Computed values

HSE06 predicts that Ir1 Mn3 [#194] (2 GPa) has a theoretical band gap of 0.00 eV. In experiments on Ir1 Mn3 (L12 (AuCu3 type), Pm-3m) at ambient pressure, the band gap is 0 eV (metallic, no gap).
r2SCAN gives Ca1 Hf2 N6 Zr3 [#12] an energy of formation of -1.87 eV/atom.
r2SCAN gives Si3GeO8 [R-3] a lowest optical phonon at the zone centre (negative if imaginary) of 179.6 cm⁻¹ and a lattice thermal conductivity across the c axis at 300 K of 14.31 W/(m K).
r2SCAN predicts that Ga8 Pt1 Zn2 [#12] has an absorption of a small sphere in water (400 to 700 nm) of 8.3 μm²/μm³ and an absorption of a small sphere in water (700 to 1350 nm) of 2.9 μm²/μm³.
r2SCAN gives K4 O6 S1 Se1 [#156] (-3% biaxial (0001) strain at constant perpendicular cell length) a lowest optical phonon at the zone centre (negative if imaginary) of -66.60 cm⁻¹, a mean electronic relative permittivity of 2.528, a long-wavelength refractive index (mean over directions) of 1.590 and a birefringence (extraordinary less ordinary index) of -0.043.
r2SCAN gives NaH2PO4·H2O [#33] a theoretical band gap of 5.96 eV.
r2SCAN predicts that RhPd2Sb4 [C2/m] has a resistivity times mean free path along worst axis of 28.7 ×10⁻¹⁶ Ω m².
HSE06 gives scandium on the aluminum site (ScAl) in amorphous zirconium-aluminum-oxygen (18.2 at.% Zr, 18.2 at.% Al and 63.6 at.% O) (remark: this method missed its lab check; a learned potential made the glass; only 2 of 6 sites gave a value) a standard deviation over sites of the vertical level above valence band (charge +1 to 0) of 0.27 eV.
r²SCAN+rVV10 gives cubic SrTe(100) on an orthorhombic BaSiO3(001) substrate a work of separation of 0.48 J/m², a shortest distance across of 2.48 Å and an interface dipole of 1.42 eV.
r2SCAN gives the (110) surface of FeCoNi3 [I4mm] (3.5 Å film) a work function of 4.71 eV.
PBEsol gives Ca1 La1 Zn4 [#216] a lowest optical phonon at the zone centre (negative if imaginary) of 107.3 cm⁻¹, an electron-phonon coupling constant λ of 0.429 and an electrons' mean free path at 300 K of 5.689 nm.
r2SCAN predicts that Al1 N1 Ti2 [#160] has a plasma energy of 3.9 eV, a root mean square Fermi speed of 0.42 ×10⁶ m/s, a coupling weighted logarithmic mean phonon energy of 36 meV, a coupling weighted root mean square phonon energy of 42 meV, a lambda times mean square phonon energy of 490 meV² and a phonon energy below which half of lambda lies of 34 meV.